We ran HSE06+D3 on caesium silver bismuth chloride double perovskite and found that its cell volume V (40 atoms) is 1228 Å³ and its volume per atom is 30.71 Å³.
When intermetallic Co3Pd2 (C2/m) is calculated with EAM (force field), the volume of the conventional unit cell is 128.2 Å³, the number of formula units Z is 2 and the volume per atom is 12.82 Å³.
We ran PET-OMat-S (machine-learned potential) on intermetallic RhCuAg2 (Cmmm) and found that its unit cell volume is 123.0 Å³ and its number of atoms in the cell is 8.
When Mo4C3Si (Pmm2) is calculated with HSE06 hybrid DFT, the volume of the conventional unit cell (8 atoms) is 90.33 Å³.
We ran DFT (PBE) on hafnium titanium oxide (HfTi3O8) (Immm) and found that its unit cell volume is 267.8 Å³ and its number of formula units Z is 2.
We ran MACE-MPA-0 (machine-learned potential) on AsLaO3 (P21/m) and found that its volume of the conventional unit cell (10 atoms) is 146.2 Å³.
We ran rVV10 on F2H18N2PdSn6 (C2/m) and found that its cell volume V is 878.0 Å³ and its number of formula units Z is 2.
When EuSrNb4O12 (Amm2) is calculated with PBE+U, the cell volume (36 atoms) is 517.0 Å³ and the volume per atom is 14.36 Å³.
When cadmium iron oxide (CdFeO3) (Pnma) is calculated with r2SCAN meta-GGA, the unit cell volume (Z = 4) is 208.8 Å³ and the volume per atom is 10.44 Å³.
When AlAs3In3Sb (Amm2) is calculated with DFT (PBEsol), the volume of the unit cell is 455.0 Å³, the number of formula units Z is 2 and the volume per atom is 28.44 Å³.
We ran vdW-DF2 on 3R-niobium(IV) sulfide (R3m) and found that its cell volume V (hexagonal axes, 9 atoms) is 194.7 Å³.
When Hg3Cd2Se5 (R3m) is calculated with optPBE-vdW, the volume of the conventional unit cell (hexagonal axes) is 925.6 Å³ and the number of formula units Z is 3.
We ran SevenNet-l3i5 (machine-learned potential) on BrCsF (I4/mmm) and found that its volume of the unit cell (12 atoms) is 395.5 Å³.
We ran DFT (PBE) on intermetallic DyCrSn (Pnma) and found that its cell volume V is 277.6 Å³, its number of atoms in the cell is 12 and its volume per atom is 23.13 Å³.
When cubic antiperovskite OPbSr3 is calculated with HSE06 hybrid DFT, the unit cell volume (Z = 1) is 138.1 Å³.
We ran r²SCAN+rVV10 on bismuth aluminum oxide (BiAlO3) (R-3) and found that its conventional cell volume (hexagonal axes, 30 atoms) is 422.4 Å³.